DFT results

Formula, Symmetry, Functional, Volume of the conventional unit cell (65 atoms) [Å³], Volume per atom [Å³]
Na2Cu(C3H2O3N3)4·6H2O, P-1, r2SCAN+rVV10, 577.9, 8.890